Calculated properties

Crystal; Symmetry; Theory; Polarization anisotropy of the absorption onset [eV]; Independent-particle electronic dielectric constant; Photovoltaic efficiency limit for an absorber thickness of 500 nm [%]; Optical absorption coefficient α at 589 nm [per μm]
Ag2CdGeTe2Se2; C2; r²SCAN with independent particles and HSE06's gap; 0.24; 9.31; 24.6; 17.54